Compound & Symmetry & Method & Remark & Result \\
\hline
PbNb$_{2}$O$_{6}$ & R3, rhombohedral & PET-OMAD-S (machine-learned potential) & - & unit cell volume (hexagonal axes) 1100 Å³; number of formula units Z 9 \\
AuInGeS$_{4}$ & I$\bar{4}$, tetragonal & DFT-PBEsol & - & cell volume V 309.6 Å³; number of formula units Z 2; volume per atom 22.11 Å³ \\
Cu$_{2}$In & C2/c, monoclinic & MS0 & - & conventional cell volume (12 atoms) 173.6 Å³ \\
Fe4TiSi3 & P4/mmm & hybrid DFT (HSE06) & - & cell volume V 84.14 Å³; number of formula units Z 1 \\
Ta$_{6}$VC$_{7}$ & Immm, orthorhombic & DFT-PBEsol & - & unit cell volume 299.0 Å³; number of atoms in the cell 28; volume per atom 10.68 Å³ \\
ScZnIn$_{2}$ & P4/mmm, tetragonal & optPBE-vdW & - & volume of the unit cell (4 atoms) 84.28 Å³; volume per atom 21.07 Å³ \\
BaNi$_{2}$Si$_{2}$N & I4/mmm, tetragonal & WC & - & cell volume V (12 atoms) 184.3 Å³ \\
BaSnSO$_{6}$ & F$\bar{4}$3m, cubic & DFT-PBEsol & - & unit cell volume (36 atoms) 438.8 Å³ \\
FeCoNi$_{2}$ & Pmm2, orthorhombic & MEAM (force field) & - & unit cell volume (Z = 1) 45.05 Å³; volume per atom 11.26 Å³ \\
LaHf$_{2}$CoIr & Cmcm, orthorhombic & MACE-MPA-0 (machine-learned potential) & - & conventional cell volume (Z = 4) 434.4 Å³ \\
B2 W$_{0.5}$Mo$_{0.5}$ & Pm$\bar{3}$m, cubic & DFT (r2SCAN) & - & volume of the unit cell (2 atoms) 31.68 Å³ \\
Zr$_{4}$O$_{4}$Te$_{3}$S & I4mm, tetragonal & MACE-MPA-0+D3(BJ) (machine-learned potential) & doubtful: it relaxed to a cell whose proportions differ from the given one's by over 8% & cell volume (Z = 2) 420.5 Å³ \\
Al & Fm-3m & vdW-DF-cx & - & volume of the unit cell 65.40 Å³; number of atoms in the cell 4 \\
CsTaCl6 & R-3 & PET-MAD-S 1.6 (machine-learned potential) & - & cell volume (hexagonal axes) 776.5 Å³; number of formula units Z 3 \\
BiAlO$_{3}$ & R3m, rhombohedral & rSCAN & - & unit cell volume (hexagonal axes, Z = 3) 166.0 Å³; volume per atom 11.07 Å³ \\
Ba2ZrTiO6 & P4/mmm & DFT-PBEsol & - & cell volume (10 atoms) 135.4 Å³ \\
Hg$_{2}$SSe & P$\bar{4}$m2, tetragonal & r2SCAN-L & - & unit-cell volume 228.5 Å³; number of formula units Z 2 \\
SrCu$_{4}$SbP$_{2}$ & P4/mmm, tetragonal & DFT (r2SCAN) & - & conventional cell volume 142.4 Å³; number of formula units Z 1; volume per atom 17.80 Å³ \\
Mg$_{5}$Ag$_{6}$Cd & C2/m, monoclinic & DFT-PBEsol & - & unit cell volume (24 atoms) 425.2 Å³; volume per atom 17.72 Å³ \\
K$_{3}$ErSc$_{2}$S$_{6}$ & C2/m, monoclinic & DFT (r2SCAN) & - & unit cell volume 570.5 Å³; number of formula units Z 2 \\
K$_{2}$HfO$_{3}$ & Immm, orthorhombic & r2SCAN+rVV10 & - & volume of the conventional unit cell 177.0 Å³; number of atoms in the cell 12; volume per atom 14.75 Å³ \\
half-Heusler ScNiSb & F$\bar{4}$3m, cubic & DFT-PBEsol & - & volume of the conventional unit cell 219.9 Å³; number of formula units Z 4 \\
W$_{2}$GaC & P6$_{3}$/mmc, hexagonal & hybrid DFT (HSE06) & - & unit cell volume 105.3 Å³; number of atoms in the cell 8 \\
sphalerite-type CdSe & - & DFT (r2SCAN) & - & conventional cell volume (Z = 4) 230.7 Å³ \\